Simulation summary

Task: estimate the DFT (r2SCAN) result for FeNbB glass (atomic ratio Fe:Nb:B = 65:20:15) (remark: a learned potential made the glass).
Answer: harmonic cV at 500 K 0.423 J g⁻¹ K⁻¹ and harmonic cV at 600 K 0.429 J g⁻¹ K⁻¹

Q: What does r2SCAN+rVV10 give for amorphous SbTe (atomic ratio Sb:Te = 17:83) (remark: a learned potential made the glass)?
A: The harmonic cV at 500 K is 0.196 J g⁻¹ K⁻¹ and the harmonic cV at 600 K is 0.196 J g⁻¹ K⁻¹.

Q: What does r2SCAN+rVV10 give for amorphous Sb35Ge15Se50 (remark: a learned potential made the glass)?
A: The harmonic cV at 500 K is 0.264 J g⁻¹ K⁻¹ and the harmonic cV at 600 K is 0.265 J g⁻¹ K⁻¹.

Q: What does r2SCAN+rVV10 give for amorphous Si–B–Sr–O (19.3 at.% Si, 13.3 at.% B, 4.4 at.% Sr and 63 at.% O) (remark: a learned potential made the glass)?
A: The harmonic cV at 100 K is 0.278 J g⁻¹ K⁻¹, the harmonic cV at 150 K is 0.410 J g⁻¹ K⁻¹, the harmonic cV at 200 K is 0.522 J g⁻¹ K⁻¹, the harmonic cV at 250 K is 0.618 J g⁻¹ K⁻¹, the harmonic cV at room temperature is 0.701 J g⁻¹ K⁻¹ and the harmonic cV at 400 K is 0.830 J g⁻¹ K⁻¹.

Q: What does r2SCAN+rVV10 give for amorphous Si–B–O (21.4 at.% Si, 14.3 at.% B and 64.3 at.% O) (remark: a learned potential made the glass)?
A: The harmonic cV at 100 K is 0.290 J g⁻¹ K⁻¹, the harmonic cV at 150 K is 0.438 J g⁻¹ K⁻¹, the harmonic cV at 200 K is 0.568 J g⁻¹ K⁻¹, the harmonic cV at 250 K is 0.681 J g⁻¹ K⁻¹, the harmonic cV at room temperature is 0.778 J g⁻¹ K⁻¹ and the harmonic cV at 400 K is 0.934 J g⁻¹ K⁻¹.

Q: What does r2SCAN+rVV10 give for amorphous SiC:H (46 at.% Si, 47 at.% C and 7 at.% H, 2.418 g/cc) (remark: a learned potential made the glass; the glass is under strong stress)?
A: The harmonic cV at 100 K is 0.179 J g⁻¹ K⁻¹, the harmonic cV at 150 K is 0.358 J g⁻¹ K⁻¹, the harmonic cV at 200 K is 0.528 J g⁻¹ K⁻¹, the harmonic cV at 250 K is 0.673 J g⁻¹ K⁻¹, the harmonic cV at room temperature is 0.790 J g⁻¹ K⁻¹ and the harmonic cV at 400 K is 0.956 J g⁻¹ K⁻¹.

Q: What does r2SCAN+rVV10 give for amorphous Ta–Hf–O (19.5 at.% Ta, 10.5 at.% Hf and 69.9 at.% O) (remark: a learned potential made the glass)?
A: The harmonic cV at 500 K is 0.336 J g⁻¹ K⁻¹ and the harmonic cV at 600 K is 0.349 J g⁻¹ K⁻¹.

Q: What does r2SCAN+rVV10 give for amorphous Ge3Te5S2 (remark: a learned potential made the glass)?
A: The harmonic cV at 500 K is 0.266 J g⁻¹ K⁻¹ and the harmonic cV at 600 K is 0.267 J g⁻¹ K⁻¹.

Task: estimate the r2SCAN+rVV10 result for amorphous La33Ta29Ti20Ge18 oxide (remark: a learned potential made the glass).
Answer: harmonic cV at 100 K 0.164 J g⁻¹ K⁻¹, harmonic cV at 150 K 0.238 J g⁻¹ K⁻¹, harmonic cV at 200 K 0.294 J g⁻¹ K⁻¹, harmonic cV at 250 K 0.336 J g⁻¹ K⁻¹, harmonic cV at room temperature 0.368 J g⁻¹ K⁻¹ and harmonic cV at 400 K 0.409 J g⁻¹ K⁻¹

Task: estimate the r2SCAN+rVV10 result for amorphous Si–Zn–O (24.8 at.% Si, 12.8 at.% Zn and 62.4 at.% O) (remark: a learned potential made the glass).
Answer: harmonic cV at 500 K 0.802 J g⁻¹ K⁻¹ and harmonic cV at 600 K 0.847 J g⁻¹ K⁻¹

Q: What does r2SCAN+rVV10 give for amorphous Zn–In–Ga–O (22.2 at.% Zn, 12.9 at.% In, 9.3 at.% Ga and 55.6 at.% O) (remark: a learned potential made the glass)?
A: The harmonic cV at 100 K is 0.205 J g⁻¹ K⁻¹, the harmonic cV at 150 K is 0.292 J g⁻¹ K⁻¹, the harmonic cV at 200 K is 0.358 J g⁻¹ K⁻¹, the harmonic cV at 250 K is 0.406 J g⁻¹ K⁻¹, the harmonic cV at room temperature is 0.440 J g⁻¹ K⁻¹ and the harmonic cV at 400 K is 0.483 J g⁻¹ K⁻¹.

Q: What does r2SCAN+rVV10 give for amorphous Al75Hf25 oxynitride with 12% N (remark: a learned potential made the glass)?
A: The harmonic cV at 500 K is 0.599 J g⁻¹ K⁻¹ and the harmonic cV at 600 K is 0.628 J g⁻¹ K⁻¹.

Task: estimate the DFT (r2SCAN) result for MoW glass (atomic ratio Mo:W = 57:43) (remark: a learned potential made the glass; some cells are partly ordered).
Answer: harmonic cV at 500 K 0.183 J g⁻¹ K⁻¹ and harmonic cV at 600 K 0.184 J g⁻¹ K⁻¹

Task: estimate the r2SCAN+rVV10 result for amorphous Ge5Sb2Te3 (remark: a learned potential made the glass).
Answer: harmonic cV at 100 K 0.187 J g⁻¹ K⁻¹, harmonic cV at 150 K 0.217 J g⁻¹ K⁻¹, harmonic cV at 200 K 0.231 J g⁻¹ K⁻¹, harmonic cV at 250 K 0.238 J g⁻¹ K⁻¹, harmonic cV at room temperature 0.242 J g⁻¹ K⁻¹ and harmonic cV at 400 K 0.246 J g⁻¹ K⁻¹

Q: What does r2SCAN+rVV10 give for amorphous SiC:H (36 at.% Si, 52 at.% C and 12 at.% H, 2.365 g/cc) (remark: a learned potential made the glass)?
A: The harmonic cV at 100 K is 0.170 J g⁻¹ K⁻¹, the harmonic cV at 150 K is 0.346 J g⁻¹ K⁻¹, the harmonic cV at 200 K is 0.518 J g⁻¹ K⁻¹, the harmonic cV at 250 K is 0.671 J g⁻¹ K⁻¹, the harmonic cV at room temperature is 0.800 J g⁻¹ K⁻¹ and the harmonic cV at 400 K is 0.992 J g⁻¹ K⁻¹.

Task: estimate the r2SCAN+rVV10 result for amorphous Ga–Si–O (26.4 at.% Ga, 11.3 at.% Si and 62.3 at.% O) (remark: a learned potential made the glass).
Answer: harmonic cV at 100 K 0.218 J g⁻¹ K⁻¹, harmonic cV at 150 K 0.329 J g⁻¹ K⁻¹, harmonic cV at 200 K 0.418 J g⁻¹ K⁻¹, harmonic cV at 250 K 0.488 J g⁻¹ K⁻¹, harmonic cV at room temperature 0.544 J g⁻¹ K⁻¹ and harmonic cV at 400 K 0.622 J g⁻¹ K⁻¹